Simulation summary

| Compound | Symmetry | Theory | Remark | Computed energy band gap [eV] |
|---|---|---|---|---|
| cubic Th3SmN4 | Pm-3m | r2SCAN meta-GGA | 4f levels left out | 0.00 |
| monoclinic NpTlSe2Cl | P21/m | HSE06 hybrid DFT | - | 1.81 |
| cubic Ru7Ni | Fm-3m | PBEsol+DMFT | - | 0.00 |
| monoclinic PbFBr | P21/m | DD-RSH-CAM | - | 4.62 |
| triclinic AsTeS2 | P1 | r2SCAN+rVV10 | - | 1.04 |
| triclinic C10H8F5O4Re | P-1 | HSE06 hybrid DFT | - | 3.30 |
| monoclinic GaK2RbI4 | P2/m | HSE06 hybrid DFT | - | 3.92 |
| FeRh9Ir2 | P4/mmm | r2SCAN meta-GGA | - | 0.00 |